First-principles data

With LDA, we obtain for a Co(Cu) center (site 1 of 2) in orthorhombic Cu3SbS4 (Pmn21) (1 in 12) a density of states N(E) averaged over approximately EF ± 0.4 eV of 0.458 states/eV per atom.
With r²SCAN, we obtain for monoclinic SnTiNb2S8 (Cm) a density of states N(E) averaged over approximately EF ± 0.4 eV of 0.349 states/eV per atom.
With SCAN+rVV10, we obtain for tetragonal Rb2IrClBr5 (I4mm) a density of states N(E) averaged over approximately EF ± 0.4 eV of 0.595 states/eV per atom, a DOS spin polarization near EF of -42.34 % and a largest local spin magnetic moment μ_spin of 0.594 μB.
With vdW-DF-cx, we obtain for tetragonal Ni5PtCo2 (I4/mmm) a density of states N(E) averaged over approximately EF ± 0.4 eV of 1.416 states/eV per atom, a DOS spin polarization near EF of -68.62 % and a largest local spin magnetic moment μ_spin of 1.717 μB.
Calculations on In5GaNAs5 (Cm) (at 6 GPa) with TM yield a density of states N(E) averaged over approximately EF ± 0.4 eV of 0.102 states/eV per atom.
Calculations on delafossite PtCoO2 with r²SCAN yield a density of states N(E) averaged over approximately EF ± 0.4 eV of 0.157 states/eV per atom.
With r²SCAN, we obtain for tetragonal BaMnNiAs2 (I-4m2) (spins parallel) a density of states N(E) averaged over approximately EF ± 0.4 eV of 0.497 states/eV per atom, a DOS spin polarization near EF of 67.50 % and a largest local spin magnetic moment μ_spin of 3.568 μB.
Calculations on Bi substituting for Zr (site 2 of 2) in Zr4GaN2S (P-6m2) (1 in 16) with GGA-PBEsol yield a density of states N(E) averaged over approximately EF ± 0.4 eV of 0.380 states/eV per atom.
With HSE06, we obtain for Ga substituting for Mn in L12 MnPt3 (Pm-3m) (1 in 8) a density of states N(E) averaged over approximately EF ± 0.4 eV of 0.509 states/eV per atom, a DOS spin polarization near EF of 8.85 %, a total magnetization of the cell of 35.72 μB and a largest local spin magnetic moment μ_spin of 4.354 μB.
Calculations on trigonal Sn5SiGe6 (P3m1) (-3% biaxial strain in the (0001) plane, other dimensions held) with r²SCAN yield a density of states N(E) averaged over approximately EF ± 0.4 eV of 0.066 states/eV per atom, a ΔE vs. the undeformed cell of 25.47 meV atom⁻¹ and a mean in-plane stress σ∥ (positive = tensile) of -5.103 GPa.
With GGA-PBEsol, we obtain for orthorhombic Ta4CoNi3Si4 (Pmm2) a density of states N(E) averaged over approximately EF ± 0.4 eV of 0.439 states/eV per atom.
With OFR2, we obtain for orthorhombic Ti3Sb (Cmcm) a density of states N(E) averaged over approximately EF ± 0.4 eV of 1.104 states/eV per atom.
Calculations on a Ni(Cu) center (site 3 of 3) in triclinic Cu5Si2S7 (P1) (1 in 10) with vdW-DF2 yield a density of states N(E) averaged over approximately EF ± 0.4 eV of 0.406 states/eV per atom, a DOS spin polarization near EF of -13.83 %, a total magnetization of the cell of 1.785 μB and a largest local spin magnetic moment μ_spin of 0.967 μB.
Calculations on rhombohedral Au2InSn (R3m) with r²SCAN (remark: doubtful) yield a density of states N(E) averaged over approximately EF ± 0.4 eV of 0.361 states/eV per atom.
With r²SCAN, we obtain for a neutral Ag-on-Sn antisite in Ag3SnSe3 (R-3) (28-atom cell) a density of states N(E) averaged over approximately EF ± 0.4 eV of 0.203 states/eV per atom.
With LDA, we obtain for monoclinic Ge2Si7C (Cm) a density of states N(E) averaged over approximately EF ± 0.4 eV of 0.056 states/eV per atom.
Calculations on orthorhombic LiAgO (Cmmm) with r²SCAN yield a density of states N(E) averaged over approximately EF ± 0.4 eV of 0.090 states/eV per atom and a highest zone-center phonon frequency of the computed cell of 636.1 cm⁻¹.
Calculations on a neutral v(C) center (next to 4 Al) in monoclinic Al4Ta2C5 (C2/m) (33-atom cell) with mBEEF yield a density of states N(E) averaged over approximately EF ± 0.4 eV of 0.124 states/eV per atom.
Calculations on tetragonal MgZr2Pt9 (P4/mmm) (+2% biaxial strain in the (110) plane, other dimensions held) with r²SCAN yield a density of states N(E) averaged over approximately EF ± 0.4 eV of 0.554 states/eV per atom, a ΔE vs. the undeformed cell of 19.73 meV atom⁻¹ and a mean in-plane stress σ∥ (positive = tensile) of 9.332 GPa.
With r²SCAN, we obtain for tetragonal VS2 (P42/mnm) a density of states N(E) averaged over approximately EF ± 0.4 eV of 0.794 states/eV per atom.
With r²SCAN, we obtain for a neutral I-on-Cl antisite (site 2 of 3) in VCl2I (Amm2) (32-atom cell) a density of states N(E) averaged over approximately EF ± 0.4 eV of 0.398 states/eV per atom, a DOS spin polarization near EF of 96.93 %, a total magnetization of the cell of 16 μB and a largest local spin magnetic moment μ_spin of 1.890 μB.
With GGA-PBEsol, we obtain for tetragonal Co3Al2Si (P4/mmm) (no spin) a density of states N(E) averaged over approximately EF ± 0.4 eV of 0.609 states/eV per atom and a total energy with respect to the ferromagnetically initialised solution of 10.91 meV per Co atom.
With GGA-PBEsol, we obtain for monoclinic Au8Ag3 (C2/m) (-1.5% biaxial strain in the (001) plane) a density of states N(E) averaged over approximately EF ± 0.4 eV of 0.272 states/eV per atom, a ΔE vs. the undeformed cell of 3.334 meV atom⁻¹ and a mean in-plane stress σ∥ (positive = tensile) of -2.051 GPa.
Calculations on a neutral Te(i) center in rhombohedral La8GeTe4S3 (R-3m) (32-atom cell) with rev-vdW-DF2 yield a density of states N(E) averaged over approximately EF ± 0.4 eV of 0.388 states/eV per atom.
Calculations on a Ru(Rh) center (site 2 of 3) in orthorhombic Sr2MgRh4As3 (C222) (1 in 12) with GGA-PBEsol yield a density of states N(E) averaged over approximately EF ± 0.4 eV of 0.525 states/eV per atom.
With r²SCAN, we obtain for rhombohedral GeSi12C (R3m) (+0.5% biaxial strain in the (0001) plane) a density of states N(E) averaged over approximately EF ± 0.4 eV of 0.042 states/eV per atom, a ΔE vs. the undeformed cell of 0.654 meV atom⁻¹ and a mean in-plane stress σ∥ (positive = tensile) of 1.117 GPa.
With HSE06, we obtain for a Li(Ti) center (15-fold site) in D88 Ti5Si3 (1 in 20) a density of states N(E) averaged over approximately EF ± 0.4 eV of 0.407 states/eV per atom.
With GGA-PBEsol, we obtain for a neutral Al(i) center in rhombohedral Ag3Al4 (R3) (28-atom cell) a density of states N(E) averaged over approximately EF ± 0.4 eV of 0.325 states/eV per atom.
With GGA-PBEsol, we obtain for monoclinic Ag3InGa2Se6 (C2/m) (+4.5% uniaxial strain along [100]) a density of states N(E) averaged over approximately EF ± 0.4 eV of 0.308 states/eV per atom, a ΔE vs. the undeformed cell of 6.964 meV atom⁻¹ and an applied uniaxial stress (σ > 0 for tension) of 2.382 GPa.
Calculations on NiNbGe2 (P4/nmm) (spins ferromagnetic) with OFR2 yield a density of states N(E) averaged over approximately EF ± 0.4 eV of 0.544 states/eV per atom, a DOS spin polarization near EF of -13.99 % and a largest local spin magnetic moment μ_spin of 0.327 μB.
With r²SCAN, we obtain for Li substituting for Ni (site 2 of 2) in Fe5CoNi4 (P4/mmm) (25% Li) a density of states N(E) averaged over approximately EF ± 0.4 eV of 0.655 states/eV per atom, a DOS spin polarization near EF of -61.13 %, a total magnetization of the cell of 17.39 μB and a largest local spin magnetic moment μ_spin of 2.876 μB.
Calculations on monoclinic AgCuSnTe3 (P21/m) with r²SCAN yield a density of states N(E) averaged over approximately EF ± 0.4 eV of 0.427 states/eV per atom.